Calculated properties

[a learned potential, on a structure that it relaxed and DFT didn't] YRe4Si2 (space group P42/mnm), partner: sapphire(0001): work of adhesion to sapphire(0001) by a learned potential, on a structure that it relaxed and DFT didn't = 2.14 J/m², wetting ratio with sapphire(0001) by a learned potential, on a structure that it relaxed and DFT didn't = 0.34